DFT results

With r²SCAN+rVV10 with HSE06 band edges, we obtain for a native oxygen interstitial (O_i) in Ba4 Bi2 O1 in I4mm (remark: further charges may be stable) a charge-state transition level (2-/0) under the CBM of 0.90 eV.

Calculations on C on N's site in GaAl2N3 in Cc (site 4a at 0.37 0.41 0.12) with HSE06 yield a charge-state transition level (+/3+) under the CBM of 4.56 eV, a charge-state transition level (0/+) referenced to the VBM of 0.57 eV, a charge-state transition level (0/+) under the CBM of 4.00 eV, a charge-state transition level (-/0) referenced to the VBM of 1.56 eV and a charge-state transition level (-/0) under the CBM of 3.01 eV.

With r²SCAN with HSE06 band edges, we obtain for a vacancy (Va_C) in diamond (C) a charge-state transition level (2-/-) under the CBM of 0.46 eV.

Calculations on V on Sn's site in Er3CuSnS7 in P63 with DD-RSH-CAM (remark: 4f levels left out) yield a charge-state transition level (0/+) under the CBM of 2.83 eV, a charge-state transition level (-/0) under the CBM of 1.96 eV and a charge-state transition level (3-/-) referenced to the VBM of 2.57 eV.